Simulation summary

FeCaO₂Cl (C2/m), (2 0 1̄) surface, OCl-terminated, with Fe beneath, from the bulk band edges | hybrid DFT (HSE06) | surface electron affinity 3.3 eV
In₂SiS₃ (P1̄), 2D form, 2 ML | rVV10 | surface electron affinity 3.1 eV
LaY2ScO6 (Cm), (010) surface, 5.6 Å film | DFT (r2SCAN) | surface electron affinity 1.2 eV
hafnon (hafnium orthosilicate), (1 0 1) surface, Hf-terminated, with 2 O beneath, from the bulk band edges | hybrid DFT (HSE06) | surface electron affinity 0.0 eV
CdI2-type germanium diiodide (P3̄m1), (101̄1) surface, I-terminated, with Ge beneath, from the bulk band edges | r2SCAN+rVV10 | surface electron affinity 3.8 eV
RbKMnF6 (F-43m), (110) surface, 5.9 Å film | vdW-DF-C09 | surface electron affinity 4.1 eV